First-principles data

HSE06 predicts that S vacancy in Mg2Zn3SeS4 (I-4m2) (site 4f at 0 0.5 0.05) (remark: further charges may be stable) has a transition level ε(+2/0) measured from the VBM of 1.98 eV, a transition level ε(+2/0) measured down from the CBM of 1.55 eV, a transition level ε(0/−2) measured from the VBM of 3.24 eV and a transition level ε(0/−2) measured down from the CBM of 0.29 eV. r2SCAN predicts that ordered Mn3Ge0.5Si0.5 (Amm2) has a B0 of 97 GPa. PBEsol+SOC predicts that Ir2CoNi (I4/mmm) has a DOS within ~0.4 eV of EF of 1.424 states/eV per atom, a largest local magnetic moment (spin contribution) of 0.670 Bohr magnetons and a maximum on-site orbital magnetic moment (absolute value) of 0.052 Bohr magnetons. r2SCAN gives HfTi2Ni4Sb4 (I-42m) an in-plane (ab) hole effective mass of 1.1 m0 and a mh* along c of 1.2 m0. r2SCAN gives Ca2LaN2 (R-3m) a mean atomic volume of 22 Å3/atom. r2SCAN predicts that Ti2W5 (R-3m) has a volume-specific absorption cross-section σ_abs/V of a small sphere in H₂O (400–700 nm) of 12 μm²/μm³ and a volume-specific absorption cross-section σ_abs/V of a small sphere in H₂O (700–1350 nm) of 4.4 μm²/μm³. PBEsol gives FeCoPt (P63/mmc) (at 4.5 GPa) a mean atomic volume of 12 Å3/atom. r2SCAN gives RbPdTeO6 (P312) an electric field gradient Vzz at O of -10.7 ×10²¹ V/m², a (Vxx − Vyy)/Vzz at the O site of 0.86, a modulus of the oxygen nuclear quadrupole coupling e²Qq/h of 6.61 MHz and a highest nuclear quadrupole resonance frequency of oxygen of 1.79 MHz. r2SCAN predicts that Rh2FeAl (P4/mmm) has a density ρ of 9.01 g/cm^3, a decomposition energy ΔEd (compound minus competing phases) of 22 meV/atom, an energy of cohesion of 5.49 eV per atom and a density of states at the Fermi energy of 0.38 per eV per atom. r2SCAN+rVV10 predicts that C18H20MnN4O8 (P-1) has a total magnetic moment per atom of 0.1 μB/atom. r2SCAN+U gives BiCrHfO6 (P42nm) an in-plane (ab) hole effective mass of 10 m0 and a mh* along c of 34 m0. MS0 predicts that Hf4MgN2O (P-6m2) has a mean atomic volume of 14 Å3/atom. r2SCAN gives Y2AlSi2 (P4/mbm) an electric field gradient Vzz at Y of 4.04 ×10²¹ V/m², a (Vxx − Vyy)/Vzz at the Y site of 0.72, an electric field gradient Vzz at Al of -1.10 ×10²¹ V/m², a (Vxx − Vyy)/Vzz at the Al site of 0.00, a modulus of the aluminum nuclear quadrupole coupling e²Qq/h of 3.91 MHz and a highest nuclear quadrupole resonance frequency of aluminum of 1.17 MHz. r2SCAN + spin-orbit coupling gives mobile electrons in ordered Ga0.5Al0.5F3 (R-3) a thermopower S with 1e+18 carriers/cm³ at 300 K of -423 uV/K, a thermopower S with 1e+19 carriers/cm³ at 300 K of -231 uV/K and a thermopower S with 1e+20 carriers/cm³ at 300 K of -78 uV/K. HSE06 gives Gd3Cu2AgO6 (C2/m) (remark: doubtful) a hole effective mass mh* harmonically averaged over directions of 3.329 m0. r2SCAN+rVV10 gives Sr2AgN (R-3m) an electron mass m* in the basal (ab) plane of 0.25 m0 and a me* along c of 0.16 m0. r2SCAN+rVV10 with HSE06 band edges predicts that I-42d CuInSe2(110) on P-4m2 AlInP2(100) [zincblende (110)] (remark: not checked against measurements) has a valence band offset Ev(CuInSe2) − Ev(AlInP2) of 0.32 eV and a conduction band offset Ec(CuInSe2) − Ec(AlInP2) of -1.13 eV. r2SCAN+rVV10 gives HZO glass (Hf:Zr = 60:40) (remark: a learned potential made the glass) a density ρ of 7.934 g/cm^3, an elastic modulus of 153.623 GPa, an average number of nearest neighbors per cation of 6.515, a bond length averaged over all bonds of 2.119 Å and an energy of formation from the elements of -3.702 eV per atom. r2SCAN+rVV10 predicts that Ca2SnS4 (Cmmm) has a mh* along c of 0.36 m0, a hole mass along the a-axis of 1.2 m0 and a hole effective mass along b of 2.3 m0. HSE06 gives ordered Cd0.6Zn0.4S (C2) a theoretical energy band gap of 2.5 eV. r2SCAN gives Li2U3V2O15 (I41/amd) a modulus of the vanadium nuclear quadrupole coupling e²Qq/h of 5.42 MHz and a highest nuclear quadrupole resonance frequency of vanadium of 1.14 MHz. PBEsol gives MgZrIrCo (F-43m) (+3% biaxial strain in the (110) plane, other dimensions held) a wavenumber of the lowest-lying optical phonon at the Brillouin zone centre (negative if imaginary) of 144.6 cm-1. r2SCAN+U predicts that PdPuO4 (P21/c) has a total magnetic moment per atom of 0.0 μB/atom. MACE-MPA-0 (machine-learned potential) predicts that Pb3Si (Pmma) has a B0 of 34 GPa.